Crystal & Space group & Theory & Result \\
\hline
ScIn(PO4)2 & I-4m2 & r²SCAN & volume of the unit cell (Z = 2) 258.0 Å³ \\
lithium aluminum diselenide & Pna2_1 & r²SCAN & volume of the unit cell 372.6 Å³; number of atoms in the cell 16 \\
antifluorite Li2Te & Fm-3m & HSE06 & volume of the unit cell (12 atoms) 272.3 Å³ \\
Fe2Rb3Br2Cl7 & C2/m & r²SCAN+U+rVV10 & volume of the unit cell 749.0 Å³; number of formula units Z 2; volume per atom 26.75 Å³ \\
Cu2O & Pn-3m & PBEsol & volume of the unit cell (Z = 2) 75.80 Å³ \\
WTeO6 & Pmmn & rev-vdW-DF2 & volume of the unit cell 195.2 Å³; number of atoms in the cell 16 \\
NaAgCdPbO4 & I-4 & HSE06 & volume of the unit cell 270.4 Å³; number of formula units Z 2; volume per atom 16.90 Å³ \\
Y3AgS3TeSe & P-6 & PBEsol & volume of the unit cell (Z = 1) 325.3 Å³ \\
MgW2Ir3 & P4/mmm & r²SCAN & volume of the unit cell 89.64 Å³; number of atoms in the cell 6 \\
AuY4La & P4/mmm & r²SCAN & volume of the unit cell (Z = 1) 183.8 Å³; volume per atom 30.64 Å³ \\
Sc2TaNbO8 & C2 & PBEsol & volume of the unit cell (48 atoms) 558.7 Å³ \\
D03 Ta3W & Fm-3m & PBEsol & volume of the unit cell 273.4 Å³; number of atoms in the cell 16 \\